Calculated properties

tetragonal LaSc4Ag5 in P4/mmm | r2SCAN meta-GGA | reflectivity (450 nm) 43 % | reflectivity (550 nm) 40 % | reflectivity (633 nm) 46 % | reflectivity (650 nm) 50 %
tetragonal ordered BaAu2Ge0.5Si1.5 in P-4m2 | HSE06 hybrid DFT | computed bandgap energy 0.00 eV